According to MACE-MPA-0+D3(BJ) (machine-learned potential), hexagonal Al3InSe4 (No. 186) has a K0 of 32 GPa.

According to HSE06, the magnesium-tin pair (Mg(Zn)–Sn(In)) in monoclinic ZnGaInO4 (No. 10) (ordered mixed crystal) has a total spin moment for q = +1 of 0 Bohr magnetons.

According to r2SCAN, ScTi2Pd3 (Cmmm) has a scandium electric field gradient (Vzz) of -1.22 ×10²¹ V/m², a (Vxx − Vyy)/Vzz at the Sc site of 0.97, an unsigned quadrupole coupling constant (QCC) of Sc of 6.50 MHz and a highest ν_NQR(Sc) of 1.25 MHz.

According to HSE06, C14H10F2N2O2 (P21/c) has a calculated band gap of 3.78 eV.

At the r2SCAN+rVV10 level, orthorhombic TlRb2Cl3 (No. 71) shows an energy above the ground-state hull of 16 meV per atom, a cohesive energy of 3.24 eV/atom, a D_calc of 3.92 g/cm^3 and a formation enthalpy with spin-orbit coupling of -1.881 eV/atom.

According to PBEsol+DMFT, the (11-20) surface plane of rhombohedral GaNiPdBa (No. 160) (4.3-Å-thick slab) has a highest long-lived on-site d-electron moment in the paramagnetic (PM) phase of 0.269 Bohr magnetons, a largest instantaneous d-shell magnetic moment of 0.965 Bohr magnetons and a m*/m_band of 1.437.

According to r2SCAN, tetragonal Al4Ir5Fe (No. 123) has a ρλ along the worst axis of 55.2 ×10⁻¹⁶ Ω m² and a current spin polarization of 20 %.

According to r2SCAN, orthorhombic In5Ag2Ca (No. 71) has a bare Drude plasma energy of 5.18 eV, an unscreened plasma energy (minimum over polarisation directions) of 4.60 eV, a lowest-energy plasmon of 10.51 eV, a plasmonic figure of merit −ε′/ε″ at 633 nm of 0.94, a percentage of solar radiation absorbed by an opaque slab of 26 % and a daylight transmittance of a 10 nm film of 18 %.

At the r2SCAN+rVV10 shifted to the HSE06 gap level, monoclinic SnMnS4 (No. 10) shows a calculated absorption onset relative to the band gap of 0.36 eV, an optical absorption edge at 10 μm⁻¹ (direct transitions only) of 1.59 eV, a direct absorption coefficient at 589 nm of 30 per μm and a limiting efficiency of a 0.5-micrometre-thick solar cell based on the direct absorption spectrum of 20.5 %.

At the HSE06 level, monoclinic FeSbO2F2 (No. 15) shows a largest absolute integrated magnetization in any Fe atomic sphere of 4.08 Bohr magnetons and a largest absolute integrated magnetization in any O atomic sphere of 0.10 Bohr magnetons.

According to r2SCAN, tetragonal Al2PdNi2 (No. 127) has a plasma frequency of 5.27 eV, a root-mean-square Fermi velocity of 5.88 ×10⁵ m/s, a product of resistivity and mean free path of 11.2 ×10⁻¹⁶ Ω m², a smallest intraband plasma frequency of 4.76 eV, a largest principal plasma frequency of 6.15 eV and a ρ0λ along the best axis of 7.28 ×10⁻¹⁶ Ω m².

At the v2-sregTM level, monoclinic Al2Ru2Nd2C (No. 12) shows a density of states within about 0.2 eV of the Fermi energy of 0.631 states/eV per atom, a near-EF spin polarization of 7.74 % and a largest single-site spin moment (m_max) of 2.847 Bohr magnetons.